First-principles data

[r²SCAN] SrNi4Sn6 (I-42m): average imaginary part of the interband relative permittivity (800–2500 nm) = 33
[r2SCAN+rVV10] NaGaTe2 (I4/mcm): G = 10.4 GPa, Young modulus = 27.6 GPa, Poisson's coefficient ν = 0.33, theoretical density = 5.10 g/cm3, K = 26.3 GPa, elastic anisotropy (universal index) = 7.9
[r2SCAN with spin–orbit coupling] Rb2MgH4 (Pnma), electrons: absolute Seebeck coefficient S(T = 900 K) at doping level N = 1e+18 cm⁻³ = -690 uV/K, absolute Seebeck coefficient S(T = 900 K) at doping level N = 1e+19 cm⁻³ = -491 uV/K, absolute Seebeck coefficient S(T = 900 K) at doping level N = 1e+20 cm⁻³ = -294 uV/K, absolute Seebeck coefficient S(T = 900 K) at doping level N = 1e+21 cm⁻³ = -112 uV/K
[r2SCAN+rVV10 shifted to the HSE06 gap] Bi2SeS2 (Immm): n_∞ = 3.81, high-frequency dielectric constant = 14.5, refractive index n (λ = 589 nm) = 4.86, long-wavelength birefringence = 0.193, Δn at 589 nm = 1.404, direct absorption onset at α = 1 μm⁻¹ = 1.38 eV
[r²SCAN] LiPrGe2 (lithium praseodymium germanide) (Pnma): average atomic basin volume of lithium from Bader analysis = 3.6 Å3, average atomic basin volume of praseodymium from Bader analysis = 22.6 Å3, average atomic basin volume of germanium from Bader analysis = 28.9 Å3
[PET-OMat-S (machine-learned potential)] BaTl2As2 (barium thallium arsenide) (R-3m): wavenumber of the lowest-lying optical phonon at the Brillouin zone centre (negative if imaginary) = 34.42 cm-1
[r2SCAN+rVV10] CsLi2TaSe4 (cesium lithium tantalum selenide) (Ama2): zz component of the Cs electric-field-gradient tensor in its principal axis system = -3.59 ×10²¹ V/m², η of the EFG at Cs = 1, magnitude of the Cs quadrupole coupling constant = 0.297 MHz, highest zero-field quadrupole resonance frequency of the Cs nuclei = 0.057 MHz, zz component of the Ta electric-field-gradient tensor in its principal axis system = -7.37 ×10²¹ V/m², η of the EFG at Ta = 0.61
[r2SCAN with HSE06 band edges] stillwellite-type BaBPO5, N-on-O substitution (N_O), direct coordinates 0.14 0.32 0.96, Wyckoff symbol 6c: (-/0) thermodynamic transition level above the valence band edge = 2.36 eV, (-/0) thermodynamic transition level below the conduction band edge = 5.17 eV
[r2SCAN+D4] ScOBr (P2_13): G = 47 GPa, Young modulus = 122 GPa
[HSE] Ru8Si (ruthenium silicide) (I4/mmm), -2.4% axial strain in the [110] direction: computed band gap = 0.00 eV
[r²SCAN] Y2FeCoGe4 (yttrium iron cobalt germanide) (Amm2): fractional change in magnetic moment per fractional change in volume = 1.56, K = 101 GPa
[r2SCAN+rVV10] glassy (SnO2)0.534(ZnO)0.304(ZrO2)0.115(In2O3)0.047 (remark: a learned potential made the glass): mass per unit volume = 6.24 g/cm3
[r²SCAN] intermetallic Zr2MnIr3 (R-3m): magnetic moment per atom = 0.00 μB per atom
[PET-MAD-S 1.6 (machine-learned potential)] InAlAsBi (P222_1): volume per atom = 30.0 Å3/atom
[HSE] 4H-ZnS, -2% axial strain in the [11-20] direction: computed band gap = 3.38 eV; vs expt.: unstrained ZnS (4H, P63mc): band gap 3.85 eV
[r2SCAN+rVV10] Ba2GaAsTe5 (Pnma): ΔE_f = -1.09 eV per atom